At the r2SCAN+U level, AgFe2F8 in C2/m, #12 shows a nearest neighbours (Fe–F) of 1.90 Å and a nearest neighbours (Ag–F) of 2.03 Å. At the r2SCAN level, Eu2Co2O2SeS in P3m1, #156 shows a resistivity times mean free path along worst axis of 188 ×10⁻¹⁶ Ω m² and a spin polarisation of current of 100 %. At the r2SCAN+rVV10 level, PrBi in Fm-3m shows a formation energy of -1.22 eV/atom. Measurements on PrBi (Fm-3m) find a formation enthalpy of -47.8 kcal/mol, or -1.04 eV/atom (NaCl type). According to r2SCAN, CaSnO3 (calcium metastannate) in Cmcm, #63 has an electron Frohlich coupling of 1.46, an electron polaron binding of 105 meV, an electron polaron mass of 0.46 m_e and a mean longitudinal polar phonon of 71 meV. According to SevenNet-l3i5 (machine-learned potential), famatinite Cu3SbS4 (+2% strain applied along the [100] axis) has a lowest optical phonon at the zone centre (negative if imaginary) of 59.08 cm⁻¹. At the r2SCAN level, VRhPdAu in P4mm, #99 shows a field gradient Vzz (V) of 1.19 ×10²¹ V/m², a field gradient's asymmetry (V) of 0.00, a quadrupole coupling size (V) of 1.49 MHz, a highest NQR line (V) of 0.320 MHz, a field gradient Vzz (Rh) of 4.18 ×10²¹ V/m² and a field gradient's asymmetry (Rh) of 0.00. At the r2SCAN level, Co3Ni4Pt4 in Immm, #71 shows a formation energy of -0.10 eV/atom. According to r2SCAN, Sc4SbN3 in P63/mmc, #194 (evaluated at temperature T = 600 K) has a frequency below which heat is carried (50%) of 123 cm-1 and a frequency below which heat is carried (90%) of 269 cm-1. At the r2SCAN level, NiCu in Pmmn, #59 shows a unscreened plasma energy of free electrons of 5.68 eV, a least unscreened plasma energy over polarisations of 5.36 eV, a plasmonic quality −ε1/ε2 at 633 nm of 0.53, a sunlight absorbed by an opaque piece of 31 %, a daylight through a 10 nm film of 24 % and a mean interband ε2 from 800 to 2500 nm of 38. According to r2SCAN, Sc2RuCo(110) surface in Fm-3m, #225 (slab thickness = 11.0 Å) has a surface energy of 2.12 J/m2. According to r2SCAN, YCo2CP in Cmcm, #63 has a bulk modulus of 173 GPa. According to r2SCAN+rVV10, ordered Hg0.4Cd0.6Se in Cmc21, #36 has a density of 6.57 g/cm³, an energy above competing phases of 16 meV/atom and a cohesive energy of 2.42 eV/atom. According to r2SCAN, NiAg2Au8 in C2/m has a mean Bader basin volume (Ni) of 11.6 Å³, a mean Bader basin volume (Ag) of 15.3 Å³ and a mean Bader basin volume (Au) of 17.9 Å³. According to r2SCAN+rVV10 with HSE06 band edges, KI (100) on Zr3GeO8 (001) has a valence offset (film less substrate) of 1.71 eV and a conduction offset (film less substrate) of 0.709 eV. At the r2SCAN+rVV10 level, C11H11BF2O3S in P-1, #2 shows an energy above hull of 169 meV/atom, a cohesive energy of 5.04 eV/atom and a density of 1.61 g/cm³. According to r2SCAN+SOC, electron carriers in Sb2SeS2 in C2/m, #12 (remark: The undoped crystal's own electrons and holes change the coefficient by 10 μV/K or more up to 10¹⁸ per cm³ at 900 K, and the second set's often at heavier doping and lower temperature too. Those values hang on the gap, and on giving electrons and holes the same relaxation time. r2SCAN usually makes a gap too narrow. HSE06 gives these bands a gap of 1.36 eV) has a Seebeck coefficient at 300 K (doping 1e+18 per cm³) of -481 μV/K, a Seebeck coefficient at 300 K (doping 1e+19 per cm³) of -290 μV/K, a Seebeck coefficient at 300 K (doping 1e+20 per cm³) of -129 μV/K and a Seebeck coefficient at 300 K (doping 1e+21 per cm³) of -17 μV/K. According to r2SCAN+rVV10, a (10-1)-oriented surface of ZrSe3 (zirconium triselenide) in P21/m, #11 (Se termination above 2 Se, from the bulk band edges) has a surface electron affinity of 4.74 eV. At the r2SCAN level, BaCaLa in P4/nmm, #129 shows a volume of 48.6 Å³/atom. According to r2SCAN, Sr2LaY in P4mm has a nearest neighbours (La–Y) of 3.63 Å and a nearest neighbours (Sr–Sr) of 3.92 Å. According to r2SCAN, Sr2SmCu2TaO8 in P4/mmm, #123 has a Neel temperature without 4f moments of 245 K, a mean field temperature without 4f moments of 403 K, a Curie Weiss temperature without 4f moments of -301 K, a magnon bandwidth of 427 meV, a fastest magnon speed of 150 km/s and a slowest magnon speed of 14 km/s. At the r2SCAN level, MgIn5Sn in P4/mmm, #123 shows a colour CIELAB (L*) of 94, a colour CIELAB (a*) of 0.00, a colour CIELAB (b*) of 1 and a colour CIELAB (C*) of 1. At the MACE-MPA-0 (machine-learned potential) level, Mg4ZnO5 in R-3m shows a volume of 9.8 Å³/atom. According to r2SCAN+U, CoFeCrO4 in Imma (at 300 K) has a frequency below which heat is carried (50%) of 76 cm-1 and a frequency below which heat is carried (90%) of 217 cm-1. At the r2SCAN level, Sr2CaMgO4 in I-4m2 (remark: doubtful: the cell and its end members may not have kept one structure) shows an energy of mixing from SrCaO2 and SrMgO2 in the I41/amd structure of 26.32 meV/atom.